DFT results

- NbW2CrN2 in P4mm: OFR2 conventional cell volume (6 atoms) 68.57 Å³
- ThVB4 in Cmmm: r2SCAN+rVV10 conventional cell volume (Z = 4) 263.3 Å³
- NaRhS2 in R-3m, #166: PBEsol conventional cell volume (hexagonal axes) 208.1 Å³, number of formula units Z 3, volume per atom 17.34 Å³
- CrS2 (chromium disulfide) in P-3m1, #164: rev-vdW-DF2 conventional cell volume 47.76 Å³, number of atoms in the cell 3